First-principles data

PBE+D3(BJ) run on Nb1 S1 Se1 [P3m1] finished: unit cell volume = 233.8 Å³, number of atoms in the cell = 12
PBE run on Ta4CoNi3Si4 (tantalum cobalt nickel silicide) [Pm] finished: unit cell volume = 161.9 Å³, number of atoms in the cell = 12
HSE06 run on Cd1 Hg4 S3 Te2 [R3m] finished: unit cell volume (hexagonal axes) = 885.7 Å³, number of atoms in the cell = 30
LDA run on Ba2Sr2Cu [P4/mmm] finished: unit cell volume = 222.2 Å³, number of atoms in the cell = 5, volume per atom = 44.44 Å³